{"compound": "cubic NbO (niobium oxide)", "space_group": "Pm3̄m, cubic", "system": "element: Li", "method": "r2SCAN meta-GGA", "average Li intercalation voltage [V]": 0.17}